First-principles data

Cs2Zn2STe2 (space group C2/m) by GGA-PBEsol => unit cell volume (Z = 2) 459.4 Å³, volume per atom 32.82 Å³
monoclinic Ge5Si3 (space group Cm) by PET-MAD-S 1.6 (machine-learned potential) => cell volume V 348.0 Å³, number of formula units Z 2
MoPtS3Se (space group Pm) by rVV10 => volume of the unit cell (Z = 1) 119.9 Å³
monoclinic NbFe2S3 (space group P21/m) by r2SCAN+rVV10 => cell volume (12 atoms) 219.8 Å³
YbZnH3 (space group Pm-3m) by r2SCAN meta-GGA => cell volume V 51.40 Å³, number of formula units Z 1, volume per atom 10.28 Å³
monoclinic Zn2CdSe3 (space group Cc) by r2SCAN+rVV10 => conventional cell volume 582.0 Å³, number of formula units Z 4
orthorhombic AlZr4Hf (space group Amm2) by r2SCAN meta-GGA => unit-cell volume (12 atoms) 262.7 Å³
monoclinic ordered GaI1.5Br0.5 (space group C2) by PET-OMat-S+D3(BJ) (machine-learned potential) => cell volume V 471.1 Å³, number of atoms in the cell 12, volume per atom 39.26 Å³
SrGaGeH (space group P3m1) by GGA-PBE => conventional cell volume (4 atoms) 79.12 Å³, volume per atom 19.78 Å³
CsAuHgTe2 (space group Cmme) by r2SCAN meta-GGA => cell volume V (20 atoms) 759.5 Å³
KSeO2F (space group P21/m) by r2SCAN meta-GGA => cell volume V (Z = 2) 183.3 Å³, volume per atom 18.33 Å³
tetragonal CaCsP (space group P4/nmm) by r2SCAN+D3(BJ)-ATM+SOC => unit cell volume 205.3 Å³, number of atoms in the cell 6, volume per atom 34.22 Å³